r²SCAN with HSE06 band edges run on CaMg3N4Si (I4_1/a), V_{N} defect, 16f site at (0.1, 0.42, 0.45), most favorable growth conditions for the defect (remark: further charges may be stable) finished: formation energy with Fermi level at valence band top (charge +3) = -2.53 eV, formation energy with Fermi level at valence band top (charge +2) = -1.98 eV, formation energy with Fermi level at valence band top (charge +1) = -0.94 eV, formation energy with Fermi level at valence band top (charge 0) = 2.50 eV, formation energy with Fermi level at valence band top (charge -1) = 6.23 eV
r²SCAN+SOC run on YFe2AsN (Cmcm) finished: magnetic anisotropy constant = 0.74 MJ/m³, magnetic anisotropy energy = 0.16 meV per magnetic atom
HSE run on B9Cs4Se9 (P-1) finished: calculated least direct gap = 3.43 eV, calculated band gap with spin-orbit coupling = 3.31 eV
r²SCAN shifted to the HSE06 gap run on InO4RhZn (Imma) finished: refractive index at 589 nm (along a) = 2.28, refractive index at 589 nm (along b) = 2.25, refractive index at 589 nm (along c) = 2.21